With the study of a defect in HSE06 (on r²SCAN's structures), we obtain for phosphorus incorporated on the germanium sublattice in scheelite-type hafnium germanate a P's donor level below the conduction-band bottom, by HSE06 of 0.59 eV, a defect's acceptor level by HSE06, above the valence-band top of 5.62 eV and a defect's deepest level by HSE06, from the nearer band edge of 0.59 eV. With r²SCAN+rVV10, we obtain for La4SbSe3 (space group Cmmm) a computed band gap of 0.0 eV. Calculations on NiGeTaO6 (space group P4_2nm) with r²SCAN+U yield an electron mass (in the ab plane) of 1.5 m_e and an electron mass (along c) of 12 m_e. With r²SCAN with HSE06 band edges, we obtain for the TaB/ZnO(0001) metal-semiconductor junction (remark: this method failed its lab check) an electron barrier of -0.49 eV and a hole barrier of 2.99 eV. Calculations on GaNa2F5 (space group Cmcm) with r²SCAN yield a volume of 14 Å³/atom. Calculations on LaPd2Si3 (space group I4/mmm) with r²SCAN yield a formation energy of -0.7 eV/atom. With r²SCAN, we obtain for HfLa2SrO6 (space group R3) a computed least direct gap of 5.00 eV and a computed band gap with spin-orbit coupling of 4.71 eV. With r²SCAN, we obtain for Ni2Y3B2N3 (space group I4/mmm) a mean Bader charge (Y) of 1.93 e, a mean Bader charge (Ni) of -0.20 e, a mean Bader charge (B) of 0.44 e and a mean Bader charge (N) of -2.09 e. Calculations on the 99Ru Mössbauer spectrum of RuZr6N4 (space group Cmcm) with r²SCAN yield an isomer shift against Ru metal (Ru) of 0.20 mm/s, a quadrupole coupling (Ru) of -0.85 mm/s, a field gradient Vzz (Ru) of -11.0 ×10²¹ V/m² and a field gradient's asymmetry (Ru) of 0.70. Calculations on Ca3As4 (space group Fdd2) with r²SCAN+rVV10 yield a rms displacement along one axis at 298 K (Ca) of 0.102 Å and a rms displacement along one axis at 298 K (As) of 0.100 Å. Calculations on Li3MnFeO6 (space group C2) with r²SCAN+U yield a Curie temperature of 44 K, a mean field temperature of 92 K and a Curie Weiss temperature of -54 K. With r²SCAN, we obtain for Mg3ZnS4 (space group P-43m) a largest Pockels coefficient of 0.24 pm/V, a largest n3r of 2.04 pm/V, a largest n3r over the permittivity along the field of 0.30 pm/V and a refractive index of 2.032.